Formula & Space group & System & Functional & Result & experiment \\
\hline
keatite (silicon dioxide) & - & (001)-oriented surface, 4.6 Å thick & PBEsol & valence band maximum below the vacuum level 6.6 eV & SiO2 (amorphous): surface ionisation energy 9.4 eV \\
CsMgAlF6 & Imma & - & HSE06 & formation energy per atom -3.6 eV atom⁻¹ & - \\
TaOCl3 & Immm & - & r2SCAN+rVV10 & magnetic moment 0.0 Bohr magnetons per atom & - \\
SrLu2Pd3 & P4/mmm & - & r2SCAN & integrated solar absorptance A_sol of an optically flat surface 36 %; negative of the ratio of the real to the imaginary part of the permittivity at 633 nm 1.04; reflectance at 633 nm 69 %; visible light transmission (VLT) at 10 nm film thickness 47 %; reflectivity difference ΔR between polarisations at λ = 633 nm 5 points; imaginary part of the interband dielectric function averaged over 800–2500 nm 21.6 & - \\
Ru2TaIn & Fm-3m & - & r2SCAN & mean atomic volume 16 Å^3/atom & - \\
CsNbCl6 & C2/c & - & PBE & magnetic moment 0.0 Bohr magnetons per atom & - \\
IrPtSi & Pnma & (211)-oriented surface & r2SCAN & surface energy 2.4 J/m² & - \\
thallium tetrafluoroaluminate & I4/mcm & - & r2SCAN & density 6.19 g/cm³; formation energy ΔEcp relative to the most competing phases -20 meV atom⁻¹; cohesive energy 4.79 eV atom⁻¹ & TlAlF4 (tetragonal, P4/mmm): density 6.09 g/cm³ \\
SrEuSe2 & R-3m & - & r2SCAN+rVV10 & density 5.62 g/cm³; formation energy ΔEcp relative to the most competing phases 11 meV atom⁻¹; cohesive energy 4.80 eV atom⁻¹; DOS at the Fermi level 0.18 per eV per atom & - \\
Li2H & R-3m & - & r2SCAN & magnetic moment 0.0 Bohr magnetons per atom & - \\
Li3NbO4 & P63mc & - & r2SCAN & density 3.32 g/cm³; formation energy ΔEcp relative to the most competing phases 20 meV atom⁻¹; cohesive energy 5.42 eV atom⁻¹ & - \\
Th2AgSi3 & Imm2 & - & r2SCAN & density 8.49 g/cm³; cohesive energy 5.39 eV atom⁻¹; DOS at the Fermi level 0.486 per eV per atom & - \\